DFT results

Calculations on the titanium molybdenum carbide Ti3Mo3C4 in P3m1 with PBEsol yield a volume of the unit cell (Z = 1) of 119.7 Å³ and a volume per atom of 11.97 Å³.
Calculations on the platinum palladium silicide Pt3PdSi4 in Pmc2_1 with SevenNet-l3i5 (machine-learned potential) yield a volume of the unit cell (16 atoms) of 245.6 Å³.